r²SCAN predicts that Li<sub>2</sub>Ta<sub>3</sub>N<sub>5</sub> (C2/m) has a N(E<sub>F</sub>) including spin-orbit coupling of 0.15 per eV per atom and a cohesive energy including spin-orbit coupling of 6.26 eV/atom.